Computed values

BaRh₂Zn [R3m] by DFT-r2SCAN => energy above hull 33 meV/atom, cohesive energy 3.92 eV/atom, states at Fermi level 0.85 per eV per atom, unenhanced Sommerfeld coefficient 8.00 mJ/(mol K²), density 7.29 g/cm³
HfBeB [P-6m2] by DFT-r2SCAN => energy above hull 8 meV/atom, cohesive energy 6.11 eV/atom, states at Fermi level 0.30 per eV per atom, unenhanced Sommerfeld coefficient 2.13 mJ/(mol K²), density 9.76 g/cm³, formation energy with spin-orbit coupling -0.655 eV/atom
La₅Ni₂Te [I4/mcm] by DFT-r2SCAN => energy above hull 57 meV/atom, cohesive energy 4.46 eV/atom, states at Fermi level 0.90 per eV per atom, unenhanced Sommerfeld coefficient 16.96 mJ/(mol K²), density 6.87 g/cm³, formation energy with spin-orbit coupling -0.560 eV/atom
MnIr4Ga3 [Pmmm] by DFT-r2SCAN => energy above hull 9 meV/atom, cohesive energy 5.51 eV/atom, states at Fermi level 0.19 per eV per atom, unenhanced Sommerfeld coefficient 3.52 mJ/(mol K²), density 15.46 g/cm³, formation energy with spin-orbit coupling -0.454 eV/atom
NbNiRuCu [Pmmm] by DFT-r2SCAN => energy above hull 46 meV/atom, cohesive energy 5.49 eV/atom, states at Fermi level 0.21 per eV per atom, unenhanced Sommerfeld coefficient 1.96 mJ/(mol K²), density 9.94 g/cm³
Ti₄Nb₂In₃N₃ [C2/c] by DFT-r2SCAN => energy above hull 58 meV/atom, cohesive energy 5.47 eV/atom, states at Fermi level 0.50 per eV per atom, unenhanced Sommerfeld coefficient 14.0 mJ/(mol K²), density 7.20 g/cm³
YScCu₂Si₂ [P3̄m1] by DFT-r2SCAN => energy above hull 14 meV/atom, cohesive energy 4.91 eV/atom, states at Fermi level 0.34 per eV per atom, unenhanced Sommerfeld coefficient 4.86 mJ/(mol K²), density 5.12 g/cm³
Y₂RhGe₃ [Pmm2] by DFT-r2SCAN => energy above hull 80 meV/atom, cohesive energy 5.06 eV/atom, states at Fermi level 0.45 per eV per atom, unenhanced Sommerfeld coefficient 6.30 mJ/(mol K²), density 6.73 g/cm³
Ta5VRu4 [P4/mmm] by DFT-r2SCAN => energy above hull 56 meV/atom, cohesive energy 7.32 eV/atom, states at Fermi level 0.55 per eV per atom, unenhanced Sommerfeld coefficient 12.9 mJ/(mol K²), density 14.38 g/cm³, formation energy with spin-orbit coupling -0.361 eV/atom
MgAl₅ [Amm2] by DFT-r2SCAN => energy above hull 57 meV/atom, cohesive energy 3.23 eV/atom, states at Fermi level 0.37 per eV per atom, unenhanced Sommerfeld coefficient 5.28 mJ/(mol K²), density 2.61 g/cm³
Y₂NiAu [P2₁/m] by DFT-r2SCAN => energy above hull 22 meV/atom, cohesive energy 4.72 eV/atom, states at Fermi level 0.61 per eV per atom, unenhanced Sommerfeld coefficient 5.72 mJ/(mol K²), density 8.17 g/cm³, formation energy with spin-orbit coupling -0.668 eV/atom
SrMg₄AgZn₂ [R3̄m] by DFT-r2SCAN => energy above hull 101 meV/atom, cohesive energy 1.89 eV/atom, states at Fermi level 0.42 per eV per atom, unenhanced Sommerfeld coefficient 7.84 mJ/(mol K²), density 3.83 g/cm³